Simulation summary

crystal & symmetry & theory & result \\
\hline
Cu15Au4Ge & P4/mmm, tetragonal & r2SCAN & plasma frequency 6.98 eV; rms Fermi velocity 8.91 ×10⁵ m/s; resistivity times mean free path 9.60 ×10⁻¹⁶ Ω m²; lowest plasma frequency 6.55 eV; highest plasma frequency 7.18 eV; resistivity times mean free path along best axis 9.02 ×10⁻¹⁶ Ω m² \\
PtAuZn6 & C2/m & r2SCAN & plasma frequency 7.18 eV; rms Fermi velocity 11.0 ×10⁵ m/s; resistivity times mean free path 10.8 ×10⁻¹⁶ Ω m²; lowest plasma frequency 6.70 eV; highest plasma frequency 7.85 eV; resistivity times mean free path along best axis 9.29 ×10⁻¹⁶ Ω m² \\
HfRhPdZn & F-43m, cubic & r2SCAN & plasma frequency 5.44 eV; rms Fermi velocity 5.70 ×10⁵ m/s; resistivity times mean free path 9.89 ×10⁻¹⁶ Ω m² \\
MoCrIr6 & P-6m2, hexagonal & r2SCAN & plasma frequency 5.23 eV; rms Fermi velocity 4.86 ×10⁵ m/s; resistivity times mean free path 9.48 ×10⁻¹⁶ Ω m²; lowest plasma frequency 4.99 eV; highest plasma frequency 5.69 eV; resistivity times mean free path along best axis 7.80 ×10⁻¹⁶ Ω m² \\
Au2Al & Cmc2_1, orthorhombic & r2SCAN & plasma frequency 3.80 eV; rms Fermi velocity 7.18 ×10⁵ m/s; resistivity times mean free path 27.1 ×10⁻¹⁶ Ω m²; lowest plasma frequency 3.49 eV; highest plasma frequency 4.19 eV; resistivity times mean free path along best axis 23.0 ×10⁻¹⁶ Ω m² \\
LaTiPt2Zn & I-4m2, tetragonal & r2SCAN & plasma frequency 3.29 eV; rms Fermi velocity 3.04 ×10⁵ m/s; resistivity times mean free path 15.4 ×10⁻¹⁶ Ω m²; lowest plasma frequency 2.17 eV; highest plasma frequency 3.73 eV; resistivity times mean free path along best axis 12.4 ×10⁻¹⁶ Ω m² \\
Y2MnIr4Si3 & P-4m2, tetragonal & r2SCAN & plasma frequency 2.06 eV; rms Fermi velocity 2.48 ×10⁵ m/s; resistivity times mean free path 35.2 ×10⁻¹⁶ Ω m²; lowest plasma frequency 1.81 eV; highest plasma frequency 2.18 eV; resistivity times mean free path along best axis 33.1 ×10⁻¹⁶ Ω m² \\
Sc4Mg3Bi & C2/m, monoclinic & r2SCAN & plasma frequency 2.69 eV; rms Fermi velocity 2.86 ×10⁵ m/s; resistivity times mean free path 21.7 ×10⁻¹⁶ Ω m²; lowest plasma frequency 2.09 eV; highest plasma frequency 3.37 eV; resistivity times mean free path along best axis 14.7 ×10⁻¹⁶ Ω m² \\
Ti3AlC & Pm-3m, cubic & r2SCAN & plasma frequency 3.14 eV; rms Fermi velocity 3.26 ×10⁵ m/s; resistivity times mean free path 16.3 ×10⁻¹⁶ Ω m² \\
Y3PtGa3Sn2 & P-62m, hexagonal & r2SCAN & plasma frequency 3.61 eV; rms Fermi velocity 5.12 ×10⁵ m/s; resistivity times mean free path 20.6 ×10⁻¹⁶ Ω m²; lowest plasma frequency 3.45 eV; highest plasma frequency 3.68 eV; resistivity times mean free path along best axis 20.1 ×10⁻¹⁶ Ω m² \\
HfPdCuAl & F-43m, cubic & r2SCAN & plasma frequency 4.28 eV; rms Fermi velocity 5.53 ×10⁵ m/s; resistivity times mean free path 15.4 ×10⁻¹⁶ Ω m² \\
Y2Ir4Ge3Si & P-4m2, tetragonal & r2SCAN & plasma frequency 3.94 eV; rms Fermi velocity 4.76 ×10⁵ m/s; resistivity times mean free path 16.2 ×10⁻¹⁶ Ω m²; lowest plasma frequency 2.20 eV; highest plasma frequency 4.57 eV; resistivity times mean free path along best axis 12.3 ×10⁻¹⁶ Ω m² \\
Zr3Fe2Zn3 & P-62m, hexagonal & r2SCAN & plasma frequency 3.19 eV; rms Fermi velocity 3.11 ×10⁵ m/s; resistivity times mean free path 17.7 ×10⁻¹⁶ Ω m²; lowest plasma frequency 1.83 eV; highest plasma frequency 4.88 eV; resistivity times mean free path along best axis 8.09 ×10⁻¹⁶ Ω m² \\
Np2SnF11 & Ibam, orthorhombic & r²SCAN+U & plasma frequency 0.20 eV; rms Fermi velocity 0.27 ×10⁵ m/s; resistivity times mean free path 380 ×10⁻¹⁶ Ω m²; lowest plasma frequency 0.10 eV; highest plasma frequency 0.25 eV; resistivity times mean free path along best axis 261 ×10⁻¹⁶ Ω m² \\
YAgSi & P2_1/m, monoclinic & r2SCAN & plasma frequency 1.10 eV; rms Fermi velocity 3.24 ×10⁵ m/s; resistivity times mean free path 139 ×10⁻¹⁶ Ω m²; lowest plasma frequency 0.76 eV; highest plasma frequency 1.52 eV; resistivity times mean free path along best axis 79.5 ×10⁻¹⁶ Ω m² \\
ZrTa5Ru6 & P2/m & r2SCAN & plasma frequency 4.28 eV; rms Fermi velocity 4.23 ×10⁵ m/s; resistivity times mean free path 12.5 ×10⁻¹⁶ Ω m²; lowest plasma frequency 3.51 eV; highest plasma frequency 4.66 eV; resistivity times mean free path along best axis 10.3 ×10⁻¹⁶ Ω m² \\